Formula	Space group	Method	Result
W₃VNb₄	No. 65	HISS	unit cell volume 260.7 Å³; number of atoms in the cell 16; volume per atom 16.29 Å³
FeWB₈	No. 12	DFT-PBE	cell volume (20 atoms) 160.4 Å³; volume per atom 8.020 Å³
TlBaCaY(C₂O₄)₄·8H₂O	No. 5	r2SCAN+rVV10	cell volume 1162 Å³; number of atoms in the cell 104; volume per atom 11.17 Å³
CaCl₂O₈	No. 147	DFT-r2SCAN	cell volume 175.2 Å³; number of formula units Z 1
Fe₂Sr₂OS₂Br₂	No. 139	DFT-PBEsol	cell volume V 349.5 Å³; number of formula units Z 2
TlGaAs2	P4/mmm	DFT-PBEsol	cell volume V (4 atoms) 88.08 Å³
Cu3CrO6	R-3	DFT-r2SCAN	unit cell volume (hexagonal axes, Z = 6) 575.4 Å³
CoMo	No. 51	optB88-vdW	cell volume V (Z = 2) 51.56 Å³; volume per atom 12.89 Å³